Calculated properties

cubic CdNi4Sc [F-43m, no. 216]; r2SCAN; energy of formation: -0.34 eV/atom
rhombohedral MoLi2Cl6 [R-3, no. 148]; r2SCAN+U+rVV10; energy of formation: -1.52 eV/atom